- orthorhombic GeO (Pca2₁), substitutional As impurity at the Ge site: r²SCAN+rVV10 with HSE06 band edges (remark: further charges may be stable) ZPL energy for electron capture by the -2 charge state 1.43 eV, lattice relaxation energy for electron capture by the -2 charge state 1.34 eV, mean energy of the phonons coupled to electron capture by a center of charge -2 30 meV, classical barrier height E_b for radiationless electron capture at defect charge -2 0.00 eV
- monoclinic SrAu₂GeS₂Se₂ (C2): TM average volume per atom 25 Å^3/atom
- Im-3m Ta(110) on Imma NiFe2O4(100) [spinel (110)]: r²SCAN+rVV10 (remark: this method failed a lab check: work of separation) W_sep 4.00 J/m²
- monoclinic Sc₂Zr (C2/m): DFT (r2SCAN) EFG V_zz (Zr) 5.34 ×10²¹ V/m², electric field gradient asymmetry η at the zirconium nucleus 0.60, absolute value of eQV_zz/h at the zirconium nucleus 22.7 MHz, Zr NQR frequency ν_NQR (highest line) 6.43 MHz